{"formula": "Li₄CoF₆", "sg": "Cmcm", "xc": "r2SCAN+U", "magnetic moment per atom [Bohr magnetons per atom]": 0.27}
{"formula": "CoCrO₄", "sg": "Cmcm", "xc": "r2SCAN+U", "magnetic moment per atom [Bohr magnetons per atom]": 0.00}